Calculated properties

Calculations on Ca3H4Pb7Tl2 [P4/mmm, no. 123] with r2SCAN+rVV10 yield a highest plasma frequency of any direction of 5.91 eV and a difference between the highest and the lowest plasma frequency of 4.79 eV. With r2SCAN+rVV10, we obtain for Cl2La3Si3 [C2/m, no. 12] a highest plasma frequency of any direction of 2.84 eV and a ratio of the middle to the lowest plasma frequency of 2.1.